DFT results

- Na2LiTaS4 [P-42m], -1% uniaxial strain along [100]: DFT-r2SCAN lowest optical phonon frequency at Γ (imaginary shown as negative) 40.62 cm⁻¹